Computed values

[r²SCAN+rVV10] P21/m ZrSe3(001) on P63/mmc BN(0001): work of separation = 0.314 J/m2, shortest nearest-neighbour distance across the interface = 3.50 Å, interface dipole = 0.177 eV
[DFT (r2SCAN)] Ir19Al17Si25 in #119, neutral Ir vacancy defect, Ir-rich growth conditions: energy of formation = 0.4 eV
[OFR2] CoNi4Cu2 in C2/m: net magnetic moment μ = 0.6 μB/atom
[hybrid DFT (HSE06)] Ca2BiO4 (111) surface in #227, 2.5 O (out of 4 O) termination above 3 Ca, from the bulk band edges: surface ionization potential = 6.5 eV
[r²SCAN+U] CaTi0.5V0.5O3 in #62, configurationally random alloy: alloy formation energy relative to the end members = 2.8 meV per atom, regular-solution interaction parameter = 0.056 eV per shared site, net spin magnetic moment per atom = 0.00 μB/atom, mass per unit volume = 4.16 g/cm^3, relative volume of mixing ΔV_mix/V_Vegard = 0.2 %
[hybrid DFT (HSE06)] Mg6SnO8 in Fm-3m, Mg vacancy (remark: The perfect crystal gains by a distortion that a defect or a carrier set off in another calculation, so it is probably unstable at 0 K, and these numbers are for the undistorted form): (+1/+2) charge transition level below the CBM = 5.38 eV, (-1/+1) charge transition level above the VBM = 0.81 eV, (-1/+1) charge transition level below the CBM = 4.76 eV, (-2/-1) charge transition level above the VBM = 1.19 eV, (-2/-1) charge transition level below the CBM = 4.38 eV
[r²SCAN+U] SrMgNiF6 in #163, at 300 kelvin: median phonon mean free path for heat conduction = 23 nm, median v_g (heat carriers) = 2.8 km s⁻¹, median heat-carrier lifetime = 7.5 ps
[hybrid DFT (HSE06)] PbCd2CoF8 in #10: calculated band gap E_g = 4.6 eV
[r²SCAN+rVV10] AgAu2GeSe4 in #23: density of states at the Fermi level = 0.69 per eV per atom
[r²SCAN+rVV10] RbSnBr2F in P21/m: convex hull distance ΔE_hull = 0.0 meV per atom, cohesive energy per atom = 3.45 eV per atom, mass per unit volume = 4.52 g/cm^3, DFT+SOC formation energy = -1.809 eV per atom
[r²SCAN shifted to the HSE06 gap] Sr2ZnO3 in #15: RI (long-wavelength limit) = 1.87, clamped-ion dielectric permittivity ε(∞) = 3.48, n at 589 nm = 1.90, zero-frequency electronic birefringence Δn(0) = 0.046, Δn(589 nm) = 0.050, Abbe number = 35
[r²SCAN+U shifted to the HSE06 gap] NaLiWF6 in #15: RI (long-wavelength limit) = 1.51, clamped-ion dielectric permittivity ε(∞) = 2.29, n at 589 nm = 1.53, zero-frequency electronic birefringence Δn(0) = 0.030, Δn(589 nm) = 0.034, energy at which direct absorption first reaches 1 per micrometre = 5.80 eV